DFT results

interface between PdTe$_2$ and 3C-SiC(100); r2SCAN; energy per unit interface area: 1.32 J/m2
interface between Sc and Cd$_2$SeTe(001); r2SCAN; energy per unit interface area: -2.13 J/m2
interface between IrO$_2$ and Ge(100); r2SCAN; energy per unit interface area: -1.20 J/m2